With r2SCAN, we obtain for MgGaF5 (P212121) an electron mass parallel to the a-axis of 0.58 m_e, an electron effective mass m_e* along the c direction of 0.59 m_e and an effective mass of electrons along the crystallographic b axis of 0.59 m_e.